First-principles data

formula; symmetry; functional; result
TaVSn2; I4mm; r2SCAN+rVV10+SOC; conventional cell volume (8 atoms) 164.1 Å³
AgZnInTe3; I-42d; r2SCAN+rVV10; volume of the conventional unit cell (48 atoms) 1521 Å³
BaMg2In2; I4/mmm; r2SCAN; "unit-cell volume 298.5 Å³; number of atoms in the cell 10; volume per atom 29.85 Å³"
Sn1 Ti5; Cmmm; r2SCAN; "unit cell volume 213.5 Å³; number of atoms in the cell 12; volume per atom 17.79 Å³"
Hf1 S8 Sn2 Zr1; C2/m; r2SCAN; "unit cell volume 568.5 Å³; number of formula units Z 2"
Hg2CmF7; Aem2; r2SCAN; "unit cell volume (40 atoms) 551.6 Å³; volume per atom 13.79 Å³"
Co2 Fe2 Ni5; C2/m; MACE-MPA-0 (machine-learned potential); unit-cell volume (18 atoms) 200.7 Å³
La3Au2Si4; C2/m; PET-MAD-S 1.6 (machine-learned potential); "unit cell volume 410.2 Å³; number of formula units Z 2"
Dy1 Ni1 Sb2; P4/nmm; r2SCAN; "cell volume V 176.9 Å³; number of formula units Z 2; volume per atom 22.11 Å³"
scandium(III) oxide; R-3c; rigid-ion Morse (force field); "cell volume V (hexagonal axes) 352.3 Å³; number of atoms in the cell 30; volume per atom 11.74 Å³"
Cu1 P2 Zr6; P-62m; PBEsol; "unit cell volume 164.7 Å³; number of atoms in the cell 9"
Al1 B1 Cu2 S4; P1; SevenNet-0 (machine-learned potential); "volume of the unit cell 262.7 Å³; number of atoms in the cell 16"